First-principles data

SrBiO3 (space group P21/c), -1.5% biaxial strain in the (010) plane / r2SCAN / theoretical band gap: 0.7 eV
monoclinic bismuth molybdenum oxide Bi₂Mo₃O₁₂ (space group No. 14) / rev-vdW-DF2 / a: 7.739 angstrom / lattice parameter b: 11.457 angstrom / cell parameter along the c axis: 11.887 angstrom / unit cell parameter beta: 114.70 deg
Hf4ZrCo5 (space group P4/mmm) / r2SCAN / elastic constant C11: 261 GPa / elastic constant C12: 91.3 GPa / elastic constant C13: 90.2 GPa / elastic constant C33: 263 GPa / elastic constant C44: 78.5 GPa / elastic constant C66: 79.0 GPa
triclinic C₁₁H₁₂O₂ (space group No. 2) / r2SCAN+rVV10 / hull distance: 117 meV atom⁻¹ / cohesive energy: 4.98 eV/atom / crystal density: 1.40 g cm⁻³
orthorhombic In₅As₃Se₃ (space group No. 25) / r2SCAN+rVV10 / mean free path above which phonons carry half of the heat at 300 K (Boltzmann transport, r²SCAN): 36.7 nm / lattice contribution to the thermal conductivity at 300 K (directional average, single isotope per element, r2SCAN + BTE): 3.28 W/m-K / 4ph scattering rate Γ_4ph normalised by the total rate for heat-carrying modes at 300 K (BTE with r2SCAN force constants): 32.6 %
monoclinic zirconium titanium sulfide ZrTiS₆ (space group No. 6), applied [010]–[001] shear of +5.4% / HSE06+D3(BJ) / lowest zone-center optical phonon frequency (negative if imaginary): 86.50 cm-1
Mg30ZnMnO32 (space group P4/mmm) / r2SCAN+U / magnetic moment: 0.1 μ_B/atom
monoclinic cesium rubidium thallium chloride CsRbTl₂Cl₄ (space group No. 10) / r2SCAN+rVV10 / theoretical Eg^dir (with SOC): 3.55 eV
half-Heusler ZrNiSn (space group F-43m) / r2SCAN / E_form: -0.8 eV/atom
orthorhombic lanthanum ruthenium carbide LaRu₂C₂ (space group No. 70) / r2SCAN / interband imaginary permittivity ε″ at 0.5 eV: 38 / interband imaginary permittivity ε″ at 0.75 eV: 17 / interband imaginary permittivity ε″ at 1 eV: 12 / interband imaginary permittivity ε″ at 1.25 eV: 10 / interband imaginary permittivity ε″ at 1.5 eV: 15 / interband imaginary permittivity ε″ at 2 eV: 21
orthorhombic YMg₂Co intermetallic (space group No. 63) / r2SCAN with spin–orbit coupling / orbital magnetic moment of yttrium with spins along the a axis: -0.001 μB / orbital magnetic moment of cobalt with spins along the a axis: 0.068 μB / Co orbital magnetic moment (spin quantization axis along c): 0.067 μB
trigonal Ti₂WMoCo₈ intermetallic (space group No. 156), applied [0001]–[11̄00] shear of +3.6% / optPBE-vdW / theoretical band gap: 0.0 eV
tetragonal yttrium palladium silicide YPd₂Si₂ (space group No. 139) / r2SCAN / zz component of the Y electric-field-gradient tensor in its principal axis system: -0.02 ×10²¹ V/m² / zz component of the Si electric-field-gradient tensor in its principal axis system: 0.68 ×10²¹ V/m² / EFG asymmetry parameter η at the Si site: 0.00
Sc3Mg3Pt2 (space group P-62m) / r2SCAN / E_form: -0.7 eV/atom
Al₀.₈Mg₀.₁₅Si₀.₀₅Ox glass / r2SCAN+rVV10 (remark: a learned potential made the glass) / site-averaged Al Born charge: 2.71 e / site-averaged Mg Born charge: 2.03 e / site-averaged O Born charge: -1.81 e / site-averaged Si Born charge: 3.11 e
triclinic K₂AtBr₅ (space group No. 2) / r2SCAN+rVV10 shifted to the HSE06 gap / theoretical optical absorption onset relative to Eg: 0.01 eV / direct absorption onset at α = 10 μm⁻¹: 2.48 eV / direct absorption coefficient at 589 nm: 0.00 per μm / photovoltaic efficiency limit of a 0.5 μm film from direct optical transitions: 12.8 %